Computed values

P63/mmc WS2(0001) on Imma BaPbO3(110)
functional: r2SCAN+rVV10 with HSE06 band edges
valence band offset ΔE_v (positive if lower in BaPbO3): 1.40 eV
conduction band offset ΔE_c (positive if lower in BaPbO3): 2.39 eV

trigonal GeO2(10-10) on top of FeP2(001)
functional: r2SCAN+rVV10 with HSE06 band edges
valence band offset ΔE_v (positive if lower in FeP2): -2.41 eV
conduction band offset ΔE_c (positive if lower in FeP2): 1.40 eV

LiF(100) on top of MgS(100)
functional: r2SCAN+rVV10 with HSE06 band edges
valence band offset ΔE_v (positive if lower in MgS): -4.20 eV
conduction band offset ΔE_c (positive if lower in MgS): 3.81 eV

RbCaF3(110) on top of CuGaS2(110)
functional: r2SCAN+rVV10 with HSE06 band edges
valence band offset ΔE_v (positive if lower in CuGaS2): -4.44 eV
conduction band offset ΔE_c (positive if lower in CuGaS2): 2.10 eV

GaS(0001) on top of PbSe(100)
functional: r2SCAN+rVV10 with HSE06 band edges
valence band offset ΔE_v (positive if lower in PbSe): -1.60 eV

Y2O3(110) on top of GeAsSe(001)
functional: r2SCAN+rVV10 with HSE06 band edges
valence band offset ΔE_v (positive if lower in GeAsSe): -0.290 eV
conduction band offset ΔE_c (positive if lower in GeAsSe): 3.11 eV

HgI2(001) on top of CdSnAs2(100)
functional: r2SCAN+rVV10 with HSE06 band edges
valence band offset ΔE_v (positive if lower in CdSnAs2): -0.755 eV
conduction band offset ΔE_c (positive if lower in CdSnAs2): 0.823 eV

Cu2CdGeSe4(001) on top of LaOF(001)
functional: r2SCAN+rVV10 with HSE06 band edges
valence band offset ΔE_v (positive if lower in LaOF): 2.36 eV
conduction band offset ΔE_c (positive if lower in LaOF): -3.21 eV

Tb2O2Te(101) on top of AlInN2(010) [wurtzite (10-10)]
functional: r2SCAN+rVV10 with HSE06 band edges
remark: 4f levels left out
valence band offset ΔE_v (positive if lower in AlInN2): 1.50 eV
conduction band offset ΔE_c (positive if lower in AlInN2): 0.753 eV

C2/c SrSiO3(10-1) on Fm-3m K2PtCl6(100)
functional: r2SCAN+rVV10 with HSE06 band edges
valence band offset ΔE_v (positive if lower in K2PtCl6): 0.00528 eV
conduction band offset ΔE_c (positive if lower in K2PtCl6): 3.54 eV

AgAlTe2(110) on top of GaSb(110)
functional: r2SCAN+rVV10 with HSE06 band edges
valence band offset ΔE_v (positive if lower in GaSb): -0.863 eV
conduction band offset ΔE_c (positive if lower in GaSb): 0.484 eV

F-43m AlAs(110) on F-43m GaAs(110)
functional: r2SCAN+rVV10
valence band offset ΔE_v (positive if lower in GaAs): -0.56 eV
observed: the interface of AlAs with GaAs: valence band offset 0.4 eV (in size, (110) face, GaAs grown on AlAs at 580 C, XPS)